{"compound": "In₂Sn₃Bi₂", "space_group": "No. 58", "method": "r2SCAN+rVV10", "remark": "elastically unstable", "ρ [g/cm^3]": 8.33}
{"compound": "Au₄GaSn₂Sb", "space_group": "No. 10", "method": "DFT-r2SCAN", "electronic density of states at the Fermi level N(EF) [per eV per atom]": 0.44}